Computed values

TiNbCN (C2/m), (110) surface, 7.8 Å film
functional: r2SCAN+rVV10
specific surface energy: 2.7 J/m²

tetragonal Hf$_{5}$Te$_{4}$(110) (I4/m), Te-terminated, with Hf beneath
functional: r2SCAN
specific surface energy: 0.5 J/m²

tetragonal AlFe$_{4}$(310) (I4/m)
functional: r2SCAN
specific surface energy: 2.2 J/m²

monoclinic Rb$_{2}$GeS$_{3}$(11-1) (C2/m), Rb-terminated, with S beneath
functional: r2SCAN+rVV10
specific surface energy: 0.2 J/m²

trigonal Au$_{8}$Sc$_{7}$LaGe$_{8}$(0001) (P3m1)
functional: r2SCAN
specific surface energy: 1.2 J/m²

rhombohedral SnTi$_{3}$Nd$_{4}$O$_{14}$(20-25) (R-3m)
functional: r2SCAN
remark: may be polar
specific surface energy: 1.3 J/m²

tetragonal Al$_{3}$FeSc$_{4}$(001) (P4/mmm)
functional: r2SCAN
specific surface energy: 1.4 J/m²

hexagonal Li$_{8}$SiO$_{6}$(11-20) (P6$_{3}$cm), O-terminated, with 3 Li (out of Li$_{3}$O) and Li$_{2}$O$_{2}$ beneath
functional: r2SCAN
specific surface energy: 1.1 J/m²

orthorhombic Zr$_{4}$O$_{5}$N$_{2}$(011) (Aea2)
functional: r2SCAN
specific surface energy: 1.4 J/m²

monoclinic As$_{2}$Se$_{3}$(100) (C2/m)
functional: r2SCAN+rVV10
specific surface energy: 0.2 J/m²

AgIn2I3 (Pnma), (203) surface
functional: r2SCAN+rVV10
specific surface energy: 0.2 J/m²

hexagonal AuEuAs(10-10) (P6$_{3}$/mmc), terminated by half a layer of Eu, with AuAs beneath
functional: r2SCAN
specific surface energy: 1.1 J/m²

tetragonal Pd$_{2}$Sr$_{3}$(001) (I4/mmm)
functional: r2SCAN+rVV10
specific surface energy: 0.5 J/m²

orthorhombic InZr$_{4}$C$_{2}$(130) (Cmcm)
functional: r2SCAN
specific surface energy: 1.6 J/m²

rhombohedral MnZnO$_{3}$(11-20) (R3c)
functional: r2SCAN
specific surface energy: 1.4 J/m²

cubic AlGa$_{3}$Sb$_{4}$(210) (P-43m)
functional: r2SCAN
specific surface energy: 0.7 J/m²

AlB2-type MnB$_{2}$(0001), terminated by half a layer of Mn, with 2 B beneath
functional: r2SCAN
specific surface energy: 2.1 J/m²

monoclinic Ni$_{3}$Mo$_{2}$O$_{11}$Te(001) (C2/m), terminated by 2 O, with O beneath
functional: r2SCAN+U
specific surface energy: 0.6 J/m²

BaCaTe4 (P4/nbm), (100) surface
functional: r2SCAN+rVV10
specific surface energy: 0.5 J/m²

Zr3TiWMnGe3 (Immm), (015) surface
functional: r2SCAN
specific surface energy: 1.9 J/m²

rhombohedral Na$_{2}$BrCl(10-17) (R-3m)
functional: r2SCAN
specific surface energy: 0.3 J/m²

Li3Ba2TaN4 (C2/c), (001) surface, 19.2 Å film
functional: PBEsol
specific surface energy: 0.9 J/m²

monoclinic VCsN$_{2}$(110) (C2/c)
functional: r2SCAN
specific surface energy: 0.2 J/m²

Ba5As3 (P63/mcm), (10-11) surface, ending in Ba over As
functional: r2SCAN+rVV10
specific surface energy: 0.6 J/m²

HfMn6Sn6 (P6/mmm), (0001) surface, ending in half a plane of Sn over Sn
functional: r2SCAN
specific surface energy: 0.9 J/m²

monoclinic AlPO$_{4}$(10-1) (P2$_{1}$)
functional: r2SCAN
specific surface energy: 0.7 J/m²

cubic TaScPb$_{2}$O$_{6}$(210) (Fm-3m)
functional: r2SCAN
specific surface energy: 1.0 J/m²

tetragonal SnCdAg$_{2}$Te$_{4}$(213) (I-4)
functional: r2SCAN+rVV10
remark: may be polar
specific surface energy: 0.5 J/m²

tetragonal PbAuPd$_{2}$(111) (P4/mmm)
functional: r2SCAN
specific surface energy: 0.7 J/m²

Rb3NaCr2O8 (P-3m1), (10-11) surface, no spin
functional: r2SCAN
specific surface energy: 0.4 J/m²

triclinic Au$_{2}$Sb$_{2}$TeSe(010) (P-1)
functional: r2SCAN+rVV10
specific surface energy: 0.3 J/m²

orthorhombic RbFr$_{4}$Br$_{5}$(010) (Immm), 7.3-Å-thick slab
functional: HSE06
specific surface energy: 0.1 J/m²